We ran DFT-PBEsol on H4ZnO2Br2 (C2/m) and found that its average distance from the Zn site to its 2 nearest neighbors is 2.015 Å.